DFT results

When Zr2NbC2 (space group C2/m) is calculated with DFT (r2SCAN), the shear modulus is 103 GPa, the Young's modulus is 261 GPa, the Poisson ratio is 0.26, the density is 6.69 g/cm³, the hydrostatic bulk modulus is 182 GPa and the universal anisotropy index is 0.29. We ran r2SCAN+U on TbCrO3 (space group Pnma) (at 300 K) and found that its frequency below which heat is carried (50%) is 65 cm-1 and its frequency below which heat is carried (90%) is 230 cm-1.